Calculated properties

formula, space group, functional, electron-phonon coupling λ
AlBe2, P63/mmc, linear response in r2SCAN, 0.62